First-principles data

tetragonal CuPt4Ni4 in I4/mmm / r2SCAN / avg. Im ε_inter for λ from 800 to 2500 nm: 52
monoclinic Ta5ScC4 in C2/m / r2SCAN / avg. Im ε_inter for λ from 800 to 2500 nm: 29
orthorhombic Al2Pd8Sb in Imm2 / r2SCAN / avg. Im ε_inter for λ from 800 to 2500 nm: 32
orthorhombic Zn3Zr3Hf2 in Immm / r2SCAN / avg. Im ε_inter for λ from 800 to 2500 nm: 39
rhombohedral In2Rh3Ti2 in R-3m / r2SCAN / avg. Im ε_inter for λ from 800 to 2500 nm: 26
orthorhombic Ag4Sc3Si4 in Immm / r2SCAN / avg. Im ε_inter for λ from 800 to 2500 nm: 20
monoclinic ZnAu11La in C2/m / r2SCAN / avg. Im ε_inter for λ from 800 to 2500 nm: 49
tetragonal Al3Pd12Nb in P4/mmm / r2SCAN / avg. Im ε_inter for λ from 800 to 2500 nm: 39
tetragonal Sn4InPt3La2 in P-4m2 / r2SCAN / avg. Im ε_inter for λ from 800 to 2500 nm: 23
CoIrAl2 in P4/mmm / r2SCAN / avg. Im ε_inter for λ from 800 to 2500 nm: 24
hexagonal Ga3Hf5B in P63/mcm / r2SCAN / avg. Im ε_inter for λ from 800 to 2500 nm: 34
Mg3ZrRh4 in P4/mmm / r2SCAN / avg. Im ε_inter for λ from 800 to 2500 nm: 31
tetragonal AlTiLaGe2 in I-4m2 / r2SCAN / avg. Im ε_inter for λ from 800 to 2500 nm: 31
triclinic Pt5Pd2P2 in P-1 / r2SCAN / avg. Im ε_inter for λ from 800 to 2500 nm: 42
tetragonal CrTaP in P4/nmm / r2SCAN / avg. Im ε_inter for λ from 800 to 2500 nm: 45
orthorhombic SnAuNa4 in Fmmm / r2SCAN / avg. Im ε_inter for λ from 800 to 2500 nm: 17
monoclinic Ag2YGeSe4 in Cm / r2SCAN / avg. Im ε_inter for λ from 800 to 2500 nm: 4.6
hexagonal Zr3C2P in P63/mmc / r2SCAN / avg. Im ε_inter for λ from 800 to 2500 nm: 10
tetragonal AlZn3Ag4 in I4/mmm / r2SCAN / avg. Im ε_inter for λ from 800 to 2500 nm: 13
rhombohedral Zn2Ca2SrSi2 in R-3m / r²SCAN+rVV10 / avg. Im ε_inter for λ from 800 to 2500 nm: 19
trigonal Al2Au3NiZr2 in P3m1 / r2SCAN / avg. Im ε_inter for λ from 800 to 2500 nm: 23
hexagonal ZrY3Sb5 in P63/mcm / r²SCAN+rVV10 / avg. Im ε_inter for λ from 800 to 2500 nm: 22
orthorhombic CuCa2GeSi2 in Fmmm / r2SCAN / avg. Im ε_inter for λ from 800 to 2500 nm: 13
hexagonal SnAuPdLa in P-6m2 / r2SCAN / avg. Im ε_inter for λ from 800 to 2500 nm: 33